First-principles data

According to PET-OMAD-S (machine-learned potential), Mo$_5$Ta$_3$ (space group P$\bar{4}$m2) has a unit cell volume (Z = 1) of 128.5 Å³.

At the DFT (r2SCAN) level, Bi$_2$GeS$_4$ (space group Pnma) shows a conventional cell volume of 729.1 Å³ and a number of formula units Z of 4.